{"formula": "monoclinic MoZrHf2Se8", "sg": "C2/m", "xc": "HSE06 hybrid DFT", "remark": "not the ground state", "magnetic moment [μB/formula unit]": 2.05}
{"formula": "monoclinic TbCl2F", "sg": "C2/c", "xc": "rev-vdW-DF2", "remark": "4f moments left out", "net magnetisation [μB per formula unit]": 0.00}